r2SCAN meta-GGA predicts that SmOF (Pnma) has a heat capacity per unit mass at constant volume and 298 K of 0.341 kJ/(kg K). r2SCAN+rVV10 predicts that C$_{3}$H$_{3}$N$_{3}$O$_{2}$ (P2$_{1}$/c) has a heat capacity per unit mass at constant volume and 298 K of 0.969 kJ/(kg K). r2SCAN+U predicts that Sr$_{3}$YCoO$_{6}$ (R-3c) has a heat capacity per unit mass at constant volume and 298 K of 0.444 kJ/(kg K). r2SCAN meta-GGA predicts that CuBSe$_{2}$ (Pna2$_{1}$) has a heat capacity per unit mass at constant volume and 298 K of 0.366 kJ/(kg K). r2SCAN+rVV10 predicts that ScInS$_{3}$ (Cmc2$_{1}$) has a heat capacity per unit mass at constant volume and 298 K of 0.441 kJ/(kg K). r2SCAN+U predicts that BaV(SO4)2 (R-3) has a heat capacity per unit mass at constant volume and 298 K of 0.518 kJ/(kg K). r2SCAN+rVV10 gives (C4H8N10)Cl2·2H2O (P-1) a heat capacity per unit mass at constant volume and 298 K of 1.07 kJ/(kg K). r2SCAN+U predicts that CrVMoO$_{7}$ (P-1) has a heat capacity per unit mass at constant volume and 298 K of 0.574 kJ/(kg K). r2SCAN+rVV10 gives ZrCl4 (P2/c) a heat capacity per unit mass at constant volume and 298 K of 0.494 kJ/(kg K). r2SCAN meta-GGA predicts that half-Heusler NbRuSb (F-43m) has a heat capacity per unit mass at constant volume and 298 K of 0.221 kJ/(kg K). r2SCAN+U gives CaNi2F6 (P-31m) a heat capacity per unit mass at constant volume and 298 K of 0.702 kJ/(kg K). r2SCAN meta-GGA predicts that Sb$_{3}$O$_{4}$F (P2$_{1}$/c) has a heat capacity per unit mass at constant volume and 298 K of 0.361 kJ/(kg K). r2SCAN meta-GGA gives Na$_{2}$TiO$_{3}$ (C2/c) a heat capacity per unit mass at constant volume and 298 K of 0.825 kJ/(kg K). r2SCAN+rVV10 gives BaMgBiF (P4/nmm) a heat capacity per unit mass at constant volume and 298 K of 0.243 kJ/(kg K). r2SCAN meta-GGA predicts that SrTiTeO$_{6}$ (P-31c) has a heat capacity per unit mass at constant volume and 298 K of 0.462 kJ/(kg K). r2SCAN meta-GGA predicts that Zn$_{2}$TaN$_{3}$ (Cmc2$_{1}$) has a heat capacity per unit mass at constant volume and 298 K of 0.320 kJ/(kg K).